Formula & Symmetry & Functional & Remark & Energy of mixing from Pb4S3 and Pb4Se3 in the R-3m structure [meV/atom] \\
\hline
Pb4SeS2 & #12 & LDA & doubtful: it includes the strain energy of another functional's geometry & 1.784 \\